Computed values

Formula & Symmetry & Theory & Total magnetic moment [μB/formula unit] \\
\hline
monoclinic Lu₂O₃ & C2/m & r2SCAN meta-GGA & 0.00 \\